Simulation summary

Q: What does r2SCAN, harmonic, at constant volume give for HfTi3N4 in Pm-3m?
A: The C_V(298 K) from r2SCAN harmonic phonons is 152.0 J/(mol K).

Q: What does PBEsol+DMFT give for YNi in Pm-3m?
A: The Sommerfeld constant is 3.852 mJ/(mol K²).

Q: What does DFT (r2SCAN) give for Y3Pt4Al4 in Immm?
A: The E above hull is 14 meV atom⁻¹, the atomisation energy per atom is 5.71 eV atom⁻¹, the D(E_F) is 0.59 per eV per atom, the bare electronic specific heat coefficient γ is 15.3 mJ/(mol K²), the ρ_calc is 9.21 g/cc and the DFT+SOC formation energy is -1.205 eV atom⁻¹.

Task: estimate the PBEsol+DMFT result for Ta2NbCN2 in Imm2.
Answer: Sommerfeld constant 3.066 mJ/(mol K²)

Task: estimate the DFT (r2SCAN) result for Am5Ru2O12 in C2/m.
Answer: E above hull 17 meV atom⁻¹, atomisation energy per atom 5.67 eV atom⁻¹, D(E_F) 0.52 per eV per atom, bare electronic specific heat coefficient γ 23.2 mJ/(mol K²), ρ_calc 10.17 g/cc and DFT+SOC formation energy -2.672 eV atom⁻¹

Task: estimate the DFT (r2SCAN) result for Ca2NiSi3 in Fmmm.
Answer: E above hull 8 meV atom⁻¹, atomisation energy per atom 4.41 eV atom⁻¹, D(E_F) 0.37 per eV per atom, bare electronic specific heat coefficient γ 5.22 mJ/(mol K²) and ρ_calc 3.11 g/cc

Q: What does PBEsol+DMFT give for Mo5Co in Cmmm?
A: The Sommerfeld constant is 42.210 mJ/(mol K²).

Task: estimate the DFT (PBEsol) result for GaB3N4 in Cm.
Answer: ε_∞ (isotropic average) 5.055, α_V/3 (300 K) 3.175 ×10⁻⁶ K⁻¹, Grüneisen coefficient at a temperature of 300 K 1.068, constant-pressure heat capacity at 300 K 93.52 J/(mol K), entropy at 298.15 K 56.568 J/(mol K) and long-wavelength index of refraction (isotropic average) 2.248